Calculated properties

With r2SCAN, we obtain for Ba2BO3Br (P-3m1) (at 600 K) an upper cut-off frequency enclosing 50% of the integrated spectral thermal conductivity κ(ω) for 100 nm grains of 46 cm-1 and an upper cut-off frequency enclosing 90% of the integrated spectral thermal conductivity κ(ω) for 100 nm grains of 142 cm-1.
Calculations on La2Zr2O5Se2 (I4/mmm) (at 300 K) with r2SCAN yield an upper cut-off frequency enclosing 50% of the integrated spectral thermal conductivity κ(ω) for 100 nm grains of 84 cm-1 and an upper cut-off frequency enclosing 90% of the integrated spectral thermal conductivity κ(ω) for 100 nm grains of 294 cm-1.